Calculated properties

- GeSi₄ (I4̄m2): DFT-HSE06 conventional cell volume 412.1 Å³, number of formula units Z 4
- La3Ag2Au9 (Immm): DFT-r2SCAN conventional cell volume 616.3 Å³, number of formula units Z 2, volume per atom 22.01 Å³
- LuGeTaO₆ (P312): r2SCAN+rVV10 conventional cell volume 105.3 Å³, number of formula units Z 1
- Rb₃Sc₈S₁₂ (C2/m): DFT-r2SCAN conventional cell volume 995.4 Å³, number of formula units Z 2
- Ta₃V₂Ni (Cmmm): DFT-PBEsol conventional cell volume (Z = 2) 178.2 Å³
- CsKCd₂As₂ (C2/m): DFT-r2SCAN conventional cell volume 389.5 Å³, number of atoms in the cell 12
- Mn (Fm-3m): DFT (LDA) conventional cell volume (4 atoms) 40.56 Å³
- W₂CrSe₄Te₂ (P3m1): r2SCAN+rVV10 (remark: not the ground state; doubtful) conventional cell volume (9 atoms) 201.2 Å³
- copper ditelluride (Pnnm): DFT-HSE06 conventional cell volume (6 atoms) 150.6 Å³, volume per atom 25.10 Å³
- Hg₂Sn₂S₂TeSe (Pmm2): MACE-MPA-0 (machine-learned potential) conventional cell volume 430.9 Å³, number of formula units Z 2
- GaAl₃P₂Sb₂ (R3m): DFT-r2SCAN conventional cell volume (hexagonal axes) 593.6 Å³, number of atoms in the cell 24
- tantalum carbide (P6̄2m): MACE-MPA-0 (machine-learned potential) conventional cell volume (6 atoms) 73.27 Å³, volume per atom 12.21 Å³